{"formula": "Pt3Cu", "sg": "R-3m", "xc": "PET-OMat-S (machine-learned potential)", "cell volume V (hexagonal axes) [Å³]": 177.2, "number of formula units Z": 3}
{"formula": "InSbTe3", "sg": "P3m1", "xc": "rVV10", "volume of the conventional unit cell [Å³]": 168.3, "number of formula units Z": 1}
{"formula": "Ba5SiO4Cl6", "sg": "C2/c", "xc": "r²SCAN", "cell volume (64 atoms) [Å³]": 1598}
{"formula": "CdNiVO4", "sg": "Imma", "xc": "r²SCAN", "unit cell volume (28 atoms) [Å³]": 320.6}
{"formula": "BiAlO3", "sg": "Pmc21", "xc": "r²SCAN", "cell volume V (Z = 2) [Å³]": 117.0, "volume per atom [Å³]": 11.70}
{"formula": "LaRuFeSi2", "sg": "I-4m2", "xc": "r²SCAN", "unit cell volume (Z = 2) [Å³]": 170.9}
{"formula": "alpha-ThCl4", "xc": "r2SCAN+rVV10", "volume of the unit cell (20 atoms) [Å³]": 527.8}
{"formula": "Hf2Ti2S7Se", "sg": "Cm", "xc": "PET-MAD-S 1.6 (machine-learned potential)", "unit-cell volume (24 atoms) [Å³]": 519.7}
{"formula": "LaC", "sg": "I4/mmm", "xc": "r²SCAN", "conventional cell volume (4 atoms) [Å³]": 81.84}
{"formula": "IrInBi", "sg": "F-43m", "xc": "r²SCAN", "cell volume V [Å³]": 277.8, "number of atoms in the cell": 12, "volume per atom [Å³]": 23.15}
{"formula": "Y2CuAl3", "sg": "Cm", "xc": "MACE-MPA-0 (machine-learned potential)", "unit-cell volume (Z = 2) [Å³]": 245.4}
{"formula": "beta-V2O5", "sg": "P21/m", "xc": "rev-vdW-DF2", "volume of the conventional unit cell [Å³]": 161.2, "number of formula units Z": 2}
{"formula": "Tl2MgGeS4", "sg": "I-42m", "xc": "PET-MAD-S 1.6 (machine-learned potential)", "unit cell volume (Z = 2) [Å³]": 393.4, "volume per atom [Å³]": 24.59}
{"formula": "Na5Cl4Br", "sg": "C2/m", "xc": "HSE", "unit-cell volume (20 atoms) [Å³]": 468.8}
{"formula": "EuDyCoGe2", "sg": "C2/m", "xc": "PBE+U", "unit cell volume (20 atoms) [Å³]": 431.4, "volume per atom [Å³]": 21.57}
{"formula": "V17S32", "sg": "C2/m", "xc": "GGA-PBEsol", "cell volume (Z = 2) [Å³]": 1572, "volume per atom [Å³]": 16.04}